[r²SCAN] monoclinic ZnTi3C (space group C2/m): Ti 3d contribution to N(E_F) in states per eV per Ti atom = 0.76, Zn 3d contribution to N(E_F) in states per eV per Zn atom = 0.014, C 2p contribution to N(E_F) in states per eV per C atom = 0.061
[r²SCAN+rVV10] Ca2Sb (space group P4/nmm): Ca 3d contribution to N(E_F) in states per eV per Ca atom = 0.12, Sb 5s contribution to N(E_F) in states per eV per Sb atom = 0.005, Sb 5p contribution to N(E_F) in states per eV per Sb atom = 0.049
[r²SCAN] trigonal Ga2ZnPt2Sc (space group P-3m1): Sc 3d contribution to N(E_F) in states per eV per Sc atom = 0.79, Pt 5d contribution to N(E_F) in states per eV per Pt atom = 0.23, Zn 3d contribution to N(E_F) in states per eV per Zn atom = 0.017, Ga 4s contribution to N(E_F) in states per eV per Ga atom = 0.058, Ga 4p contribution to N(E_F) in states per eV per Ga atom = 0.38
[r²SCAN] hexagonal AlCrVC (space group P6_3mc): V 3d contribution to N(E_F) in states per eV per V atom = 0.87, Cr 3d contribution to N(E_F) in states per eV per Cr atom = 0.92, Al 3p contribution to N(E_F) in states per eV per Al atom = 0.097, C 2p contribution to N(E_F) in states per eV per C atom = 0.064
[r²SCAN] monoclinic PaCeCa2P4 (space group P2/m): Ca 3d contribution to N(E_F) in states per eV per Ca atom = 0.094, Ce 5d contribution to N(E_F) in states per eV per Ce atom = 0.14, Ce 4f contribution to N(E_F) in states per eV per Ce atom = 2.34, Pa 6d contribution to N(E_F) in states per eV per Pa atom = 0.16, Pa 5f contribution to N(E_F) in states per eV per Pa atom = 0.23, P 3p contribution to N(E_F) in states per eV per P atom = 0.013
[r²SCAN] hexagonal InCo6As4 (space group P-6m2): Co 3d contribution to N(E_F) in states per eV per Co atom = 0.73, In 5s contribution to N(E_F) in states per eV per In atom = 0.13, In 5p contribution to N(E_F) in states per eV per In atom = 0.11, As 4s contribution to N(E_F) in states per eV per As atom = 0.033, As 4p contribution to N(E_F) in states per eV per As atom = 0.20
[r²SCAN] ScHfAl2 (space group Cmmm): Sc 3d contribution to N(E_F) in states per eV per Sc atom = 0.78, Hf 5d contribution to N(E_F) in states per eV per Hf atom = 0.94, Al 3p contribution to N(E_F) in states per eV per Al atom = 0.25
[r²SCAN] Os2MnAl (space group Fm-3m): Os 5d contribution to N(E_F) in states per eV per Os atom = 0.47, Mn 3d contribution to N(E_F) in states per eV per Mn atom = 0.41, Al 3p contribution to N(E_F) in states per eV per Al atom = 0.039
[r²SCAN] monoclinic NbCeO4I (space group C2/m): Ce 5d contribution to N(E_F) in states per eV per Ce atom = 0.017, Ce 4f contribution to N(E_F) in states per eV per Ce atom = 4.07, Nb 4d contribution to N(E_F) in states per eV per Nb atom = 0.040, O 2p contribution to N(E_F) in states per eV per O atom = 0.025, I 5p contribution to N(E_F) in states per eV per I atom = 0.32
[r²SCAN] Sc2GeP (space group Cmcm): Sc 3d contribution to N(E_F) in states per eV per Sc atom = 0.46, Ge 4s contribution to N(E_F) in states per eV per Ge atom = 0.004, Ge 4p contribution to N(E_F) in states per eV per Ge atom = 0.24, P 3p contribution to N(E_F) in states per eV per P atom = 0.046
[r²SCAN] orthorhombic V2Ta2TiB6 (space group Cmmm): Ti 3d contribution to N(E_F) in states per eV per Ti atom = 0.38, Ta 5d contribution to N(E_F) in states per eV per Ta atom = 0.30, V 3d contribution to N(E_F) in states per eV per V atom = 0.64, B 2p contribution to N(E_F) in states per eV per B atom = 0.044
[r²SCAN] tetragonal Zn4LaGe3 (space group P4/mmm): La 5d contribution to N(E_F) in states per eV per La atom = 0.35, La 4f contribution to N(E_F) in states per eV per La atom = 0.13, Zn 3d contribution to N(E_F) in states per eV per Zn atom = 0.007, Ge 4s contribution to N(E_F) in states per eV per Ge atom = 0.023, Ge 4p contribution to N(E_F) in states per eV per Ge atom = 0.18
[r²SCAN] La3CrC3 (space group Cmcm): La 5d contribution to N(E_F) in states per eV per La atom = 0.47, La 4f contribution to N(E_F) in states per eV per La atom = 0.045, Cr 3d contribution to N(E_F) in states per eV per Cr atom = 0.39, C 2p contribution to N(E_F) in states per eV per C atom = 0.096
[r²SCAN] monoclinic GaZnRh (space group C2/m): Rh 4d contribution to N(E_F) in states per eV per Rh atom = 0.39, Zn 3d contribution to N(E_F) in states per eV per Zn atom = 0.012, Ga 4s contribution to N(E_F) in states per eV per Ga atom = 0.088, Ga 4p contribution to N(E_F) in states per eV per Ga atom = 0.26
[r²SCAN] monoclinic SnAg4Mg (space group C2/m): Ag 4d contribution to N(E_F) in states per eV per Ag atom = 0.034, Sn 5s contribution to N(E_F) in states per eV per Sn atom = 0.080, Sn 5p contribution to N(E_F) in states per eV per Sn atom = 0.46
[r²SCAN+rVV10] monoclinic AuY4TeSe2 (space group P2/m): Y 4d contribution to N(E_F) in states per eV per Y atom = 0.78, Au 5d contribution to N(E_F) in states per eV per Au atom = 0.059, Te 5s contribution to N(E_F) in states per eV per Te atom = 0.005, Te 5p contribution to N(E_F) in states per eV per Te atom = 0.087, Se 4p contribution to N(E_F) in states per eV per Se atom = 0.086